Calculations on Mn₂TiO₆ (P3̄1m, No. 162) with r2SCAN yield a volume of the unit cell (Z = 1) of 84.96 Å³.

Calculations on LuCuNCl (P3m1, No. 156) with revPBE yield a unit cell volume (Z = 1) of 73.80 Å³.

Calculations on YZn₈Co₁₅S₃₂ (R3̄m, No. 166) with r2SCAN yield a unit cell volume (hexagonal axes, Z = 3) of 2710 Å³ and a volume per atom of 16.13 Å³.

Calculations on MgTiPdIn (F4̄3m, No. 216) with HSE06 yield a unit cell volume of 283.1 Å³ and a number of atoms in the cell of 16.

Calculations on digenite (Cu₉S₅) with r²SCAN+rVV10 yield a conventional cell volume (hexagonal axes) of 609.0 Å³ and a number of atoms in the cell of 42.

Calculations on La₂InCuSi₂ (P6̄m2, No. 187) with LDA yield a unit cell volume of 133.4 Å³, a number of atoms in the cell of 6 and a volume per atom of 22.23 Å³.

With PET-OMat-S (machine-learned potential), we obtain for Ge3Si3C2 (Cm) a unit cell volume (16 atoms) of 252.5 Å³ and a volume per atom of 15.78 Å³.

Calculations on Lu₂ZrO₅ (P1̄, No. 2) with r2SCAN yield a cell volume V of 418.6 Å³, a number of atoms in the cell of 32 and a volume per atom of 13.08 Å³.

With PBEsol, we obtain for ordered Si₀.₅Sn₀.₅ (P6̄m2, No. 187) a conventional cell volume of 107.1 Å³ and a number of atoms in the cell of 4.

Calculations on SrY2Te4 (Pnma) with r²SCAN+rVV10 yield a volume of the conventional unit cell (28 atoms) of 955.1 Å³.

With HSE06, we obtain for In₄AlAs₃Se₃ (Pmm2, No. 25) a unit cell volume of 311.4 Å³ and a number of formula units Z of 1.

With r²SCAN+U, we obtain for CsCoFeF₇ (P4mm, No. 99) a volume of the unit cell (Z = 1) of 155.7 Å³.